[GGA-PBE] chromium nickel arsenide CrNiAs (space group Pnma): unit cell volume = 160.7 Å³, number of atoms in the cell = 12
[LDA] Hg2ZnSe2Te (space group I-4m2): unit cell volume = 327.0 Å³, number of atoms in the cell = 12
[SevenNet-l3i5 (machine-learned potential)] PNbS4 (space group I-4): unit cell volume = 334.3 Å³, number of formula units Z = 2
[r²SCAN] lutetium hafnium nitride LuHfN2 (space group Fd-3m): unit cell volume = 785.3 Å³, number of formula units Z = 16
[r²SCAN] nickel orthotellurate (Ni3TeO6) (space group R3): unit cell volume (hexagonal axes, 30 atoms) = 310.2 Å³, volume per atom = 10.34 Å³
[PBE+U] Li2Mn3RhO8 (space group R-3m): unit cell volume (hexagonal axes) = 446.0 Å³, number of atoms in the cell = 42
[r²SCAN] NaCuTe (space group F-43m): unit cell volume = 259.7 Å³, number of atoms in the cell = 12
[r²SCAN] Zr2Ga (space group P63/mmc): unit cell volume = 119.8 Å³, number of formula units Z = 2
[GGA-PBEsol] sodium hexafluorotantalate (NaTaF6) (space group P4_2/mcm): unit cell volume (Z = 2) = 226.3 Å³, volume per atom = 14.14 Å³
[r2SCAN+rVV10] cadmium zinc beryllium sulfide CdZnBe3S5 (space group P1): unit cell volume (10 atoms) = 170.6 Å³
[HSEsol+SOC] Ga2InNSb2 (space group Cm): unit cell volume = 272.6 Å³, number of atoms in the cell = 12
[SevenNet-0 (machine-learned potential)] Mg4Rh3Cu (space group I4/mmm): unit cell volume (Z = 2) = 245.5 Å³
[r²SCAN] lutetium manganese oxide Lu2Mn3O6 (space group P-1): unit cell volume (11 atoms) = 142.9 Å³
[MACE-MPA-0 (machine-learned potential)] NaCl-type cesium fluoride: unit cell volume (Z = 4) = 226.3 Å³
[r2SCAN+rVV10] ZrAsTe (space group Immm): unit cell volume (Z = 4) = 285.4 Å³, volume per atom = 23.78 Å³
[r²SCAN] potassium hydrogen sulfide (KHS) (space group P2_1/m): unit cell volume = 138.8 Å³, number of formula units Z = 2